DFT results

According to r²SCAN, Al8Fe4Sr (I4/mmm, #139) (remark: metallic, and in good metals electrons carry most of the heat) has a Pugh's ratio B/G of 1.26, a longitudinal speed of sound of 6.72 km s⁻¹, a shear wave velocity of 4.18 km s⁻¹, an average sound velocity of 4.60 km s⁻¹, a Debye temperature of 552 K and a minimum phonon thermal conductivity of 1.4 W/(m K).
According to r²SCAN, ordered La3In0.8Al0.2 (P4/mmm, #123) (remark: metallic, and in good metals electrons carry most of the heat) has a Pugh's ratio B/G of 1.69, a longitudinal speed of sound of 3.16 km s⁻¹, a shear wave velocity of 1.82 km s⁻¹, an average sound velocity of 2.02 km s⁻¹, a Debye temperature of 189 K and a minimum phonon thermal conductivity of 0.37 W/(m K).
At the r²SCAN level, Ir4Rh2Fe3 (C2/m, #12) (remark: metallic, and in good metals electrons carry most of the heat) shows a Pugh's ratio B/G of 1.96, a longitudinal speed of sound of 5.34 km s⁻¹, a shear wave velocity of 2.94 km s⁻¹, an average sound velocity of 3.28 km s⁻¹, a Debye temperature of 410 K and a minimum phonon thermal conductivity of 1.1 W/(m K).
According to r²SCAN, Cr4LaC4 (I4/m, #87) (remark: metallic, and in good metals electrons carry most of the heat) has a Pugh's ratio B/G of 1.89, a longitudinal speed of sound of 6.91 km s⁻¹, a shear wave velocity of 3.84 km s⁻¹, an average sound velocity of 4.28 km s⁻¹, a Debye temperature of 564 K and a minimum phonon thermal conductivity of 1.6 W/(m K).